DFT results

Crystal; Symmetry; Case; Functional; Remark; Result
Ti₄O; Pm3̄m; in the unit cell of Zr₄O; MACE-MPA-0 (machine-learned potential); -; lowest optical phonon at the zone centre (negative if imaginary) -161.0 cm⁻¹
HfZr₂Cu; P4/mmm; -; optB88-vdW; -; lowest optical phonon at the zone centre (negative if imaginary) 93.94 cm⁻¹
SrTiF₅; C2/c; P = 4.5 GPa; r2SCAN; -; lowest optical phonon at the zone centre (negative if imaginary) 64.17 cm⁻¹
Fe₇Co; Im3̄m; -; HSE06; -; lowest optical phonon at the zone centre (negative if imaginary) 144.4 cm⁻¹
V₃InC₂; P6₃/mmc; -; HSE06; -; lowest optical phonon at the zone centre (negative if imaginary) 63.44 cm⁻¹
GaAl₅N₆; P3m1; -3% uniaxial deformation along [0001]; PBEsol; -; "lowest optical phonon at the zone centre (negative if imaginary) 98.03 cm⁻¹; mean lattice thermal conductivity at 300 K 135.4 W/(m K); lattice thermal conductivity across the c axis at 300 K 173.5 W/(m K); mean lattice thermal conductivity at 300 K with a single isotope of each element 139.9 W/(m K)"
Mo5Ir; Cmmm; -; PBEsol; -; lowest optical phonon at the zone centre (negative if imaginary) 91.74 cm⁻¹
Ca₂MgNP; P4/mmm; -; PBEsol; -; lowest optical phonon at the zone centre (negative if imaginary) 12.96 cm⁻¹
AlB2-type ScB₂; -; -; r2SCAN; -; lowest optical phonon at the zone centre (negative if imaginary) 419.8 cm⁻¹
eta-Hf3N2; R-3m; at 4.5 GPa; r2SCAN; -; lowest optical phonon at the zone centre (negative if imaginary) 98.41 cm⁻¹
Au₈In₂Bi; P1̄; -; MACE-MPA-0 (machine-learned potential); doubtful; lowest optical phonon at the zone centre (negative if imaginary) 20.45 cm⁻¹